{"formula": "triclinic BaFeSn2F8", "sg": "P-1, #2", "xc": "hybrid DFT (HSE06)", "largest sphere-integrated Fe moment magnitude [μ_B]": 3.42}
{"formula": "triclinic C6H16Br4CuN2", "sg": "P-1, #2", "xc": "hybrid DFT (HSE06)", "largest sphere-integrated Cu moment magnitude [μ_B]": 0.59}
{"formula": "Cu2MnAsO6", "sg": "P1", "xc": "hybrid DFT (HSE06)", "largest sphere-integrated Mn moment magnitude [μ_B]": 4.01, "largest sphere-integrated Cu moment magnitude [μ_B]": 1.02, "largest sphere-integrated O moment magnitude [μ_B]": 0.13}
{"formula": "triclinic Rb5Ti2F12", "sg": "P1, #1", "xc": "hybrid DFT (HSE06)", "largest sphere-integrated Ti moment magnitude [μ_B]": 0.71}
{"formula": "triclinic PbAcAg2F8", "sg": "P-1, #2", "xc": "hybrid DFT (HSE06)", "largest sphere-integrated Ag moment magnitude [μ_B]": 0.34}
{"formula": "rhombohedral Ba4RhO6", "sg": "R-3c, #167", "xc": "hybrid DFT (HSE06)", "largest sphere-integrated Rh moment magnitude [μ_B]": 0.59}
{"formula": "orthorhombic Y2CrO5", "sg": "Pnma, #62", "xc": "hybrid DFT (HSE06)", "largest sphere-integrated Cr moment magnitude [μ_B]": 1.58}
{"formula": "triclinic AgBiVO5", "sg": "P-1, #2", "xc": "hybrid DFT (HSE06)", "largest sphere-integrated Ag moment magnitude [μ_B]": 0.50, "largest sphere-integrated O moment magnitude [μ_B]": 0.11}